When CsCl-type LaHg (#221) (without spin polarization) is calculated with r2SCAN, the calculated E_g is 0.0 eV.
When FeSbO4 (#18) is calculated with r²SCAN+U, the maximum local magnetic moment is 3.94 Bohr magnetons, the J_s is 0.00 T and the ferromagnetic stabilization energy relative to the lowest competing magnetic order is -120.2 meV per magnetic atom.
We ran r²SCAN+rVV10 on Li4H3(OH) (#160) and found that its magnetization M is 0.0 μ_B/atom.
When Fe2Ga5Cl9 (#107) is calculated with r²SCAN+rVV10, the volume is 23 Å3/atom.
When layered LiCoO2 (#166) (-2% biaxial strain parallel to (10-10)) is calculated with PBEsol (remark: doubtful), the out-of-plane strain ε_⊥ for the (10-10) orientation is 1.081 %.
We ran r²SCAN+rVV10, for the best-conducting or the mean polarisation on Ti2O3 (#12) and found that its E_pl of the lowest plasmon mode (best-conducting or average polarization) is 2.37 eV.
We ran r2SCAN on Heusler LiPd2Ge (Fm-3m) and found that its volumetric mass density is 8.88 g/cm3, its cohesive energy is 4.00 eV/atom and its N(E_F) is 0.41 per eV per atom.
When Mg3Mn5O12 (#1) is calculated with PBE, the heat of formation is -2.0 eV/atom.
We ran r2SCAN on CoRh2Sn3 (Amm2) and found that its heat of formation is -0.3 eV/atom.
When RbAgScF6 (#74) is calculated with r²SCAN+rVV10, the volumetric mass density is 3.82 g/cm3, the energy relative to competing phases is 82 meV/atom and the cohesive energy is 4.51 eV/atom.
When SrNiO3 (#221) is calculated with r2SCAN, the volumetric mass density is 5.89 g/cm3, the energy relative to competing phases is 211 meV/atom, the cohesive energy is 4.74 eV/atom and the N(E_F) is 0.84 per eV per atom.
When Tl2TeI6 (P21/c) is calculated with r2SCAN, the modulus of rigidity is 4 GPa and the Young's modulus is 12 GPa.
When Na2HgPb (#216) is calculated with LDA, the volumetric mass density is 8.09 g/cm3 and the N(E_F) is 0.18 per eV per atom.
When InTeI (P21/c) is calculated with PBE+D3(BJ), the directional harmonic mean hole mass ⟨1/m_h*⟩⁻¹ is 0.581 m0.
When Ti3Mo3Al2 (R32) is calculated with PBEsol (remark: doubtful), the ρ(300 K) is 204 μΩ·cm.
We ran r2SCAN on Ba2PbTiO6 (R-3m) and found that its electronic contribution to the dielectric constant is 5.76, its lowest zone-center optical phonon frequency is -145 cm^-1 and its maximum phonon frequency ω_max at Γ (with NAC) is 728 cm^-1.
We ran r2SCAN on Mn2ZnGa (#139) and found that its volume is 14 Å3/atom.
When Cu3TeS3Cl (#160) (-1.6% biaxial strain parallel to (10-10)) is calculated with PBE (remark: doubtful), the relative permittivity ε_r (electronic contribution, averaged over directions) is 10.32 and the static refractive index n(0) averaged over directions is 3.212.
When BaPbV2O6 (#225) is calculated with PBE, the maximum local magnetic moment is 0.51 Bohr magnetons, the J_s is 0.00 T, the magnitude of the spin polarization at the Fermi level is 0.0 % and the ferromagnetic stabilization energy relative to the lowest competing magnetic order is -9 meV per magnetic atom.
We ran r2SCAN on Mn2Co6C (#221) and found that its maximum local magnetic moment is 3.67 Bohr magnetons, its J_s is 1.87 T, its magnitude of the spin polarization at the Fermi level is 49 % and its ferromagnetic stabilization energy relative to the lowest competing magnetic order is 26 meV per magnetic atom.
We ran r²SCAN+rVV10 on BiSbF6 (#6) and found that its volumetric mass density is 6.47 g/cm3, its energy relative to competing phases is 30 meV/atom and its cohesive energy is 3.89 eV/atom.
We ran r²SCAN+rVV10 on Mg4As2S (#227) and found that its volumetric mass density is 2.83 g/cm3, its energy relative to competing phases is 146 meV/atom and its cohesive energy is 3.25 eV/atom.
When CaCrO3 (Pnma) is calculated with r²SCAN+U, the volumetric mass density is 4.44 g/cm3 and the energy relative to competing phases is 45 meV/atom.
When antifluorite Li2Se is calculated with r2SCAN, the volumetric mass density is 2.88 g/cm3, the energy relative to competing phases is -338 meV/atom and the cohesive energy is 3.32 eV/atom. When it is measured, the density is 2.83 g/cm³ (fluorite, X-ray) and the cohesive energy is 3.34 eV per atom (heats of formation).
We ran RPBE on a (10-10) slab of alpha-MnAs (#194) and found that its H adsorption energy (RPBE) is -0.11 eV.
When RbClO3 (R3m) is calculated with r²SCAN+rVV10, the calculated minimum direct band gap is 5.55 eV.
When the Ag3Pd overlayer on the Ag(111) substrate at 50 °C is calculated with RPBE, the lowest ΔE for place exchange with the second layer is -0.19 eV.
When MnVO4 (C2/m) (species: O2) is calculated with r²SCAN+U+rVV10, the O2 release energy is 2.10 eV per molecule and the relative mass loss Δm/m_0 for the first O2 release step is 2.8 %.
When Li5Si (P6/mmm) is calculated with phonons alone in PBEsol, at 300 K, the electron MFP at 300 K is 4.9 nm.
We ran r²SCAN+rVV10 on PtSeS (#160) and found that its volume is 21 Å3/atom.
When YInCl4 (#13) is calculated with r²SCAN+rVV10, the volumetric mass density is 3.18 g/cm3, the energy relative to competing phases is 50 meV/atom and the cohesive energy is 4.14 eV/atom.
We ran r2SCAN on Be6C2N (#164) and found that its volume is 7 Å3/atom.